Simulation summary

tetragonal Sc2NiAg (No. 123) by r2SCAN meta-GGA -> average Bader charge of Sc 1.52 e, average Bader charge of Ni -1.51 e, average Bader charge of Ag -1.54 e
tetragonal Zn2Ga2Sn (No. 139) by r2SCAN meta-GGA -> heat of formation 0.12 eV atom⁻¹
TaS2 (P63/mmc), (0001) surface, ending in S over Ta by r²SCAN+rVV10 -> magnetic moment within the atomic spheres of the uppermost Ta atoms 0.29 Bohr magnetons
SrCu2Bi2 (P21/m) by r²SCAN+rVV10 -> heat of formation -0.33 eV atom⁻¹
orthorhombic Nb6Mo5Rh (No. 71) by PBEsol+DMFT at 600 K with a fixed double counting -> minimum of the magnetic-ion character at the VBM and at the CBM (DMFT, 0 if gapless or if the gap is set by a wide band) 0.00 %
Mg4Te3Se (P-4m2) by strained cells' levels (r²SCAN, without spin-orbit coupling) -> deformation potential E_def of the valence band 3.1 eV
YAgGe (P-62m) by r2SCAN meta-GGA (remark: metallic, and in good metals electrons carry most of the heat) -> B/G 1.60, vl 4.80 km/s, shear wave velocity 2.80 km/s, average elastic wave velocity vm 3.11 km/s, Debye characteristic temperature 338 K, κL,min 0.77 W m⁻¹ K⁻¹
olivine-type beryllium aluminate by r2SCAN meta-GGA -> heat of formation -3.23 eV atom⁻¹; vs measured: formation enthalpy = -549.8 kcal/mol (chrysoberyl)
hexagonal K6MnSe4 (No. 186), at 300 K by r²SCAN+rVV10 -> percentage ratio of third-order to harmonic forces under classical thermal sampling 26, percentage contribution of four-phonon processes to the scattering of heat-carrying phonons 9, 100 × κC/(κP + κC) 19
Co2MnSn (Fm-3m), (311) surface by GGA-PBEsol -> surface formation energy 2.16 J m-2
orthorhombic Ba2AgSn3 (No. 69) by r2SCAN meta-GGA -> average Bader charge of Ba 1.29 e, average Bader charge of Ag -0.53 e, average Bader charge of Sn -0.68 e
rhombohedral K4Y3USe8 (No. 166) by r²SCAN+rVV10 -> volume per atom 29.0 Å3/atom